Calculated properties

When TaZrWMo (F-43m) is calculated with TM, the unit cell volume is 279.3 Å³, the number of formula units Z is 4 and the volume per atom is 17.46 Å³.

We ran DFT (PBEsol) on RaFAt (P4/nmm) and found that its unit cell volume is 188.1 Å³ and its number of formula units Z is 2.

When Mg2HfO4 (Imma) is calculated with r2SCAN meta-GGA, the unit cell volume is 327.7 Å³ and the number of formula units Z is 4.

When rutile TiO2 is calculated with DFT (PBEsol), the volume of the unit cell is 62.06 Å³ and the number of atoms in the cell is 6.

We ran r2SCAN meta-GGA on Li3ZrB4H (P-6m2) and found that its unit cell volume (9 atoms) is 100.8 Å³ and its volume per atom is 11.20 Å³.

When BaAgSO (Pmmm) is calculated with MACE-MPA-0 (machine-learned potential), the volume of the unit cell is 89.85 Å³, the number of atoms in the cell is 4 and the volume per atom is 22.46 Å³.

We ran r²SCAN+D3(BJ)-ATM on C6H4BrNO (P21) and found that its volume of the conventional unit cell (26 atoms) is 313.2 Å³.

When Rb2AlBr5 (I4mm) is calculated with r²SCAN+rVV10, the unit cell volume (16 atoms) is 560.8 Å³.